Calculated properties

tantalum monoarsenide (TaAs) (I4$_{1}$md)
functional: PET-OMAD-S (machine-learned potential)
volume of the unit cell: 136.6 Å³
number of formula units Z: 4

Fe2Ga2Ge (P-3m1)
functional: AM05
remark: not the ground state
volume of the unit cell (5 atoms): 68.18 Å³

YPt$_{2}$Sn (Fm-3m)
functional: vdW-DF2
volume of the unit cell (16 atoms): 353.7 Å³

CdCuSi$_{2}$P$_{4}$ (I-4)
functional: MS1
volume of the unit cell (Z = 2): 312.5 Å³

Sc4AgC2I (P-6m2)
functional: GGA-PBEsol
volume of the unit cell: 138.9 Å³
number of atoms in the cell: 8

Cs$_{2}$PdSb$_{2}$ (Cmcm)
functional: HSEsol
volume of the unit cell (Z = 4): 820.4 Å³

GaSiO$_{3}$ (P-31m)
functional: LAK
volume of the unit cell: 116.6 Å³
number of formula units Z: 2
volume per atom: 11.66 Å³

Rb$_{5}$Co$_{2}$O$_{4}$ (P-1)
functional: r²SCAN
volume of the unit cell: 504.0 Å³
number of atoms in the cell: 22
volume per atom: 22.91 Å³

ordered W$_{0.5}$Mo$_{0.5}$N (P3m1)
functional: GGA-PBEsol
volume of the unit cell: 46.22 Å³
number of atoms in the cell: 4

TiVC (Cm)
functional: PET-OMAD-S (machine-learned potential)
volume of the unit cell: 208.0 Å³
number of atoms in the cell: 18

Ba$_{2}$CaPb$_{2}$Sn$_{4}$ (C2/m)
functional: r2SCAN+rVV10
volume of the unit cell: 617.0 Å³
number of formula units Z: 2

tetraberyllium boride (Be$_{4}$B) (P4/nmm)
functional: r²SCAN
volume of the unit cell (10 atoms): 78.50 Å³

zircon-type scandium orthoarsenate
functional: GGA-PBEsol
volume of the unit cell: 278.9 Å³
number of atoms in the cell: 24
volume per atom: 11.62 Å³

body-centered cubic trisilver phosphate
functional: HSE
volume of the unit cell (16 atoms): 223.7 Å³

In$_{2}$Sb$_{2}$SeTe$_{5}$ (R3m)
functional: PBE+D3(BJ)
volume of the unit cell (hexagonal axes, 30 atoms): 898.8 Å³

TaCoRhIr (Pmmm)
functional: r²SCAN
volume of the unit cell (4 atoms): 55.88 Å³

WGeV (I4mm)
functional: r²SCAN
volume of the unit cell (Z = 2): 86.64 Å³

Ti$_{3}$FeS$_{6}$ (R-3)
functional: GGA-PBEsol
volume of the unit cell (hexagonal axes): 464.2 Å³
number of atoms in the cell: 30
volume per atom: 15.47 Å³

Hf2MnOs (Fm-3m)
functional: r²SCAN
volume of the unit cell (16 atoms): 263.4 Å³
volume per atom: 16.46 Å³

NiIn2GeO6 (Pna21)
functional: r2SCAN+U
volume of the unit cell (Z = 4): 482.0 Å³

tetragonal europium(III) vanadate (I4$_{1}$/amd)
functional: HSEsol
volume of the unit cell: 324.2 Å³
number of formula units Z: 4
volume per atom: 13.51 Å³

LiCaSbO$_{4}$ (P2/m)
functional: r²SCAN
volume of the unit cell (Z = 2): 166.7 Å³

NaAlTe$_{2}$ (I4/mcm)
functional: r²SCAN
volume of the unit cell: 470.9 Å³
number of formula units Z: 4
volume per atom: 29.43 Å³

WNbTe₄ (Cm, #8)
functional: rVV10
volume of the unit cell (12 atoms): 326.0 Å³
volume per atom: 27.17 Å³

TiWRh$_{6}$ (P4/mmm)
functional: r²SCAN
volume of the unit cell (Z = 1): 111.9 Å³
volume per atom: 13.99 Å³

WB4 (P63/mmc)
functional: GGA-PBE
volume of the unit cell (Z = 2): 83.20 Å³
volume per atom: 8.320 Å³

BaMg$_{2}$Bi$_{2}$ (P-3m1)
functional: PBE+D3(BJ)
volume of the unit cell (5 atoms): 166.8 Å³

GeSiN$_{2}$O (Cm)
functional: GGA-PBE
volume of the unit cell (Z = 4): 264.1 Å³

Ba$_{2}$SnBi$_{2}$ (Imm2)
functional: GGA-PBE
volume of the unit cell (Z = 2): 388.8 Å³
volume per atom: 38.88 Å³

CrWO$_{4}$ (P-42$_{1}$m)
functional: r2SCAN+U
volume of the unit cell: 128.5 Å³
number of formula units Z: 2

TiPdS$_{2}$ (P-6m2)
functional: PET-OMat-S (machine-learned potential)
volume of the unit cell (Z = 1): 72.13 Å³

La$_{3}$FeAg (C2/m)
functional: r²SCAN
volume of the unit cell: 589.0 Å³
number of formula units Z: 4